Computed values

ordered Mg0.2Zn0.8O [P3m1]; r²SCAN; D_calc 5.13 g/cm3; decomposition energy (negative if stable) 22 meV per atom; atomization energy per atom 4.04 eV atom⁻¹
Fe1 Sn1 Ta1 [F-43m]; r²SCAN; D_calc 10.90 g/cm3; decomposition energy (negative if stable) 117 meV per atom; atomization energy per atom 5.21 eV atom⁻¹; Fermi-level density of states 0.34 per eV per atom
Ba2 Cu1 N4 Re1 [P2_1/m]; r²SCAN; D_calc 6.90 g/cm3; decomposition energy (negative if stable) -81 meV per atom; atomization energy per atom 5.09 eV atom⁻¹
Ba2(SO4)2·H2O [P3_1]; r²SCAN; D_calc 3.72 g/cm3; atomization energy per atom 4.79 eV atom⁻¹
non-crystalline SiAlOxNy (Si:Al = 81:19, O:N = 50:50); r2SCAN+rVV10 (remark: a learned potential made the glass); material density 2.80 g/cm3
calcium ferrate(VI) (CaFeO4) [P2/c]; r²SCAN; D_calc 3.84 g/cm3; decomposition energy (negative if stable) 190 meV per atom; atomization energy per atom 4.72 eV atom⁻¹
Al5 Co1 Mn1 [Cmcm]; r²SCAN; D_calc 4.20 g/cm3; decomposition energy (negative if stable) 13 meV per atom; atomization energy per atom 4.01 eV atom⁻¹; Fermi-level density of states 0.31 per eV per atom
CsCaHClF [Pmmm]; HSE06; D_calc 3.112 g/cm3; mean NN distance 2.610 angstrom; mean F–neighbor distance (2 nearest neighbors) 2.259 angstrom; mean Cl–neighbor distance (2 nearest neighbors) 2.764 angstrom
Magnéli phase V9O17; r2SCAN+U; D_calc 4.65 g/cm3; decomposition energy (negative if stable) 2 meV per atom
In1 O1 Sc1 [R-3m]; r²SCAN; D_calc 5.52 g/cm3
Al1 Pd2 Y1 [Fm-3m]; r²SCAN; D_calc 7.63 g/cm3; atomization energy per atom 4.84 eV atom⁻¹; Fermi-level density of states 0.482 per eV per atom
O11 S4 [P2_1]; r²SCAN; D_calc 2.18 g/cm3; decomposition energy (negative if stable) 8 meV per atom; atomization energy per atom 3.96 eV atom⁻¹